Calculated properties

We ran DFT (r2SCAN) on triclinic SrTlCs2Br5 (space group P-1) and found that its conventional cell volume (18 atoms) is 856.6 Å³.

When hexagonal Li2Ti (space group P6_3/mmc) is calculated with DFT-PBE, the conventional cell volume is 205.5 Å³ and the number of formula units Z is 4.

We ran DFT-PBEsol on Ca3HfZr2Sb6 (space group Cm) and found that its conventional cell volume is 658.8 Å³ and its number of atoms in the cell is 24.

When tetragonal MgCa2NP (space group P4/mmm) is calculated with hybrid DFT (HSE06), the conventional cell volume (5 atoms) is 93.16 Å³ and the volume per atom is 18.63 Å³.

When triclinic C16H15NO5S (space group P-1) is calculated with r²SCAN+rVV10, the conventional cell volume is 734.9 Å³ and the number of formula units Z is 2.

We ran TM on MoIrNi (space group P21/m) and found that its conventional cell volume (Z = 2) is 79.86 Å³ and its volume per atom is 13.31 Å³.

We ran MACE-MPA-0 (machine-learned potential) on orthorhombic Ni6TiHf4Mg (space group Imm2) and found that its conventional cell volume (Z = 2) is 374.6 Å³.

When Ca3SnH2 (space group Cmcm) is calculated with PET-OMat-S (machine-learned potential), the conventional cell volume is 532.5 Å³ and the number of atoms in the cell is 24.

When famatinite-type Ga3InN4 is calculated with DFT (r2SCAN), the conventional cell volume (16 atoms) is 197.1 Å³ and the volume per atom is 12.32 Å³.

When Ti15MnC8 (space group R3m) is calculated with DFT (r2SCAN), the conventional cell volume (hexagonal axes, Z = 3) is 949.7 Å³ and the volume per atom is 13.19 Å³.

When monoclinic BiSbF (space group P2_1/c) is calculated with r²SCAN+rVV10, the conventional cell volume (Z = 24) is 1783 Å³.

When cubic perovskite VBaO3 is calculated with DFT-PBE, the conventional cell volume (Z = 1) is 62.42 Å³ and the volume per atom is 12.48 Å³.

When TiO2 (space group P3221) is calculated with MACE-MPA-0 (machine-learned potential), the conventional cell volume (9 atoms) is 177.4 Å³ and the volume per atom is 19.71 Å³.

When orthorhombic GaAlAsP (space group Pmm2) is calculated with DFT (r2SCAN), the conventional cell volume is 172.5 Å³ and the number of formula units Z is 2.

We ran r²SCAN+rVV10 on monoclinic SbBO3 (space group C2/c) and found that its conventional cell volume (Z = 8) is 545.2 Å³.

When orthorhombic SnCoV2 (space group Immm) is calculated with DFT (r2SCAN), the conventional cell volume is 111.6 Å³ and the number of formula units Z is 2.